DFT results

When Ru3Ti on top of SiO2 is calculated with DFT (r2SCAN) (remark: a learned potential made the glass), the effective work function is 4.226 eV and the Φm,vac (separated metal slab) is 4.103 eV. We ran DFT (r2SCAN) on largely disordered Zr3Ni on amorphous HfO2 with 2 O/nm² between them (remark: a learned potential made the glass; this method failed its lab check) and found that its effective work function is 3.630 eV. We ran DFT (r2SCAN) on Be3Mo on top of SiO2 (remark: a learned potential made the glass) and found that its effective work function is 3.755 eV and its Φm,vac (separated metal slab) is 4.113 eV. When crystalline IrV on top of HfSiO4, with 7 interfacial O atoms per nm² is calculated with DFT (r2SCAN) (remark: a learned potential made the glass; this method failed its lab check), the effective work function is 5.645 eV.